1. zinc-blende GaP, Cd incorporated on the Ga sublattice (Cd_Ga): HSE06 (remark: shallow levels aren't counted) only thermodynamically stable charge state -1 e